Computed values

At the DFT (r2SCAN) level, Y₂Ir₂Cu intermetallic in C2/c, no. 15 shows a plasma frequency of 2.92 eV, a rms Fermi velocity of 3.69 ×10⁵ m/s, a resistivity times mean free path of 22.9 ×10⁻¹⁶ Ω m², a lowest plasma frequency of 2.43 eV, a highest plasma frequency of 3.32 eV and a resistivity times mean free path along best axis of 17.4 ×10⁻¹⁶ Ω m². At the r2SCAN with HSE06 band edges level, a missing strontium atom in brownmillerite-type Sr₂In₂O₅ (remark: further charges may be stable) shows a zero phonon line (electron capture at charge -1) of 1.72 eV, a relaxation energy (electron capture at charge -1) of 0.86 eV, a mean phonon energy (electron capture at charge -1) of 46 meV, a lower bound on the Huang Rhys factor (electron capture at charge -1) of 18.9, a classical barrier to nonradiative capture (electron capture at charge -1) of 0.21 eV and an emission peak if radiative (electron capture at charge -1) of 0.85 eV. According to DFT (r2SCAN), C on O's site next to Ti on Zr's site in monoclinic ZrO2 in P21/c has a lowest energy found relative to the nearest pair (charge -2, 4.63 Å apart) of 0.48 eV and a lowest energy found relative to the nearest pair (charge -2, 4.94 Å apart) of 0.46 eV. At the r2SCAN+U level, La2FeCrO6 in P21/c (at 600 K) shows a frequency below which heat is carried (50%) of 55 cm-1 and a frequency below which heat is carried (90%) of 236 cm-1. At the r2SCAN+rVV10 level, hexagonal NdGa₂(10-12)/tetragonal CdZnTe₂(100) [zincblende (110)] (remark: this method failed a lab check: work of separation) shows a work of separation of 1.46 J/m². At the r2SCAN+rVV10 level, Ba₄Sb₂O in I4mm, no. 107 shows a hole mass (in the ab plane) of 0.25 m_e and a hole mass (along c) of 2.7 m_e. According to r2SCAN+rVV10, the (001) surface of Sr(XeF2)3(PF6)2 in C2/m (ending in F over F (out of Xe2F), F2P, F, F, 2 F, 2 Xe (out of Xe2F), 2 F, Sr and 2 F) has a cleavage energy of 30.6 meV/Å², a filled surface states above valence top of 0.73 eV and a tensile surface stress averaged over directions of 0.2 N/m. According to DFT (r2SCAN), Li₂NbPO₆ in R-3, no. 148 has a formation energy of -2.43 eV/atom. At the r2SCAN with HSE06 band edges level, crystalline RuTc on an a-Al₂O₃ substrate, with 2 O/nm² at the interface (remark: a learned potential made the glass; doubtful) shows a hole barrier of 3.776 eV. At the DFT (r2SCAN) level, barium rhodium silicide (Ba₂Rh₁₂Si₇) in P-6, no. 174 shows a states at the Fermi level per eV per atom of its element (Ba 5d) of 0.24, a states at the Fermi level per eV per atom of its element (Rh 4d) of 0.62 and a states at the Fermi level per eV per atom of its element (Si 3p) of 0.26. According to r2SCAN+rVV10, Bi2GeTe4 in R-3m has a bulk over shear modulus of 1.46, a longitudinal sound speed of 2.91 km/s, a transverse sound speed of 1.74 km/s, a mean sound speed of 1.93 km/s, a Debye temperature of 180 K and a minimum lattice thermal conductivity of 0.35 W/(m K). At the r2SCAN+rVV10 level, the (0001) face of manganese titanium sulfide (Mn₂TiS₆) in P-3m1, no. 164 (S-terminated, with Ti beneath, from the bulk band edges) shows a surface electron affinity of 5.86 eV. At the DFT (r2SCAN) level, scandium nickel silicide (ScNi₂Si₂) in I4/mmm, no. 139 shows a resistivity times mean free path along worst axis of 11.4 ×10⁻¹⁶ Ω m². According to HSE06+D3, CH₄N₂Se in P4/nmm, no. 129 has a computed band gap of 4.78 eV. At the HSE06 with spin–orbit coupling level, hole-type charge carriers in Ca₄Al₂Si₂O₁₁ in C2, no. 5 shows a Seebeck coefficient at 600 K (doping 1e+18 per cm³) of 830 μV/K, a Seebeck coefficient at 600 K (doping 1e+19 per cm³) of 631 μV/K, a Seebeck coefficient at 600 K (doping 1e+20 per cm³) of 433 μV/K and a Seebeck coefficient at 600 K (doping 1e+21 per cm³) of 231 μV/K. At the DFT (r2SCAN) level, Hf12TiAl3 in P4/mmm shows a unscreened plasma energy of free electrons of 2.54 eV, a least unscreened plasma energy over polarisations of 2.15 eV, a lowest plasmon of 17.28 eV, a plasmonic quality −ε1/ε2 at 633 nm of 0.16, a sunlight absorbed by an opaque piece of 38 % and a daylight through a 10 nm film of 20 %.